Computed values

r²SCAN gives AsP3S8Sc4Se8 [C2, no. 5] a directionally averaged hole effective mass (harmonic mean) of 1.336 m_0. r²SCAN gives As4BeCdGe2 [I-4, no. 82] (at T = 300 K) a single-grain lattice thermal conductivity κl (a axis, 100 nm grain) of 6.0 W m-1 K-1, a single-grain lattice thermal conductivity κl (b axis, 100 nm grain) of 6.0 W m-1 K-1 and a lattice contribution to the thermal conductivity along c within one grain of size 100 nm of 4.1 W m-1 K-1. GGA-PBEsol predicts that BaSrMg [Imma] (on the lattice of BaCaMg) has an electronic DOS in a window of about ±0.2 eV centered on the Fermi energy of 1.351 states/eV per atom, an unscreened plasma energy averaged over polarisation directions of 2.465 eV and a direction-averaged resistivity scaling figure of merit (ρ0λ) of 22.44 10⁻¹⁶ Ω m². r²SCAN+rVV10 predicts that silicon aluminum oxynitride glass (Al/(Si+Al) = 0.32, N/(N+O) = 0.68) (remark: a learned potential made the glass) has a gravimetric density of 2.925 g/cc, a Young modulus of 196.775 GPa, an avg. CN of cations of 4.075, an average bond length of 1.764 angstrom and a formation energy per atom of -1.684 eV/atom. r²SCAN with HSE06 band edges gives Ca5Si3 on Si(110), with segregated Ga (remark: this method failed its lab check) an n-type Schottky barrier of 0.74 eV and a p-type Schottky barrier of 0.38 eV. r²SCAN predicts that Li5Tl2 [R-3m, no. 166] has a λ of 0.59, a share of the total EPC constant due to the three lowest-frequency phonon branches of 39 %, a Tc of 1.3 K, a superconducting Tc from anisotropic theory of 1.4 K, a Tc (McMillan) of 1.7 K and a Tc (Allen-Dynes) of 1.8 K. r²SCAN predicts that Al2O5Pb [Cmcm, no. 63] has an energy above the convex hull of 121 meV atom⁻¹, an E_coh of 5.33 eV/atom, a volumetric mass density of 6.11 g/cc and a ΔHf (incl. SOC) of -2.279 eV/atom. HSE06 predicts that Sr-site Li in orthorhombic strontium hafnate [Pnma, no. 62] (remark: further charges may be stable) has a (1+/1-) transition level above the valence band of 0.79 eV and a (1+/1-) transition level below the conduction band of 5.07 eV. MACE-MPA-0+D3(BJ) (machine-learned potential) predicts that Al5As4In2P3 [R3m, no. 160] (under uniaxial strain of -4.5% in the [0001] direction) has a mean atomic volume of 22.6 Å3/atom. GGA-PBEsol gives PSc2Sn [Cmcm, no. 63] a lowest zone-center optical phonon frequency (negative if imaginary) of 64.64 1/cm. r²SCAN shifted to the HSE06 gap + SOC gives BiCsP2S6 [P2_1, no. 4] a long-wavelength refractive index of 2.49, an electronic contribution to the dielectric constant of 6.19, a n(589 nm) of 2.74, a birefringence in the long-wavelength limit of 0.066, a birefringence value (Δn) at λ = 589 nm of 0.068 and a photon energy at which the direct absorption coefficient reaches 1 μm⁻¹ of 2.55 eV. r²SCAN gives LaMgO6SrTa [P2_1, no. 4] a mean atomic volume of 12.7 Å3/atom.